Crystal  Symmetry  Functional  Result
LaPd3Ga9  C2/m  r²SCAN  cell volume 444.1 Å³; number of formula units Z 2; volume per atom 17.08 Å³
Mg13Pb6  P-3m1  r²SCAN  cell volume 498.2 Å³; number of atoms in the cell 19